Simulation summary

Crystal  Symmetry  System  Theory  Average κ_L at room temperature (MLIP, BTE) [W/(m K)]  Lattice thermal conductivity along the most conductive direction at room temperature from the Boltzmann transport equation with a machine-learned potential [W/(m K)]  Lowest principal lattice thermal conductivity (LTC) at room temperature from a phonon BTE calculation with a machine learning potential (MLP) [W/(m K)]  Ratio of κ_L along the most conductive direction to that along the least conductive at room temperature (Boltzmann transport, ML interatomic potential)  Directionally averaged lattice thermal conductivity κ_L of the isotopically pure crystal at room temperature from the phonon BTE with an ML potential [W/(m K)]  Average phonon linewidth-to-frequency ratio at room temperature from the Boltzmann transport equation with a machine-learned interatomic potential [%]
I5RbSr2  Cmcm  temperature: 300  Boltzmann equation in PET-MAD, on a structure that the potential relaxed and DFT didn't  0.44  0.74  0.21  3.53  0.44  4.19
Cd6O8Sn  Fm-3m  temperature: 300  Boltzmann equation in PET-MAD, on a structure that the potential relaxed and DFT didn't  5.07  5.07  5.07  1.00  5.11  4.48
CdTe2  Pbca  temperature: 300  Boltzmann equation in PET-OMAD, on a structure that the potential relaxed and DFT didn't  0.46  0.47  0.43  1.10  0.46  7.86
Ba3Mn3O10Pb  Cmc21  temperature: 300  Boltzmann equation in PET-OMat, on a structure that the potential relaxed and DFT didn't  1.03  1.29  0.65  2.00  1.03  4.14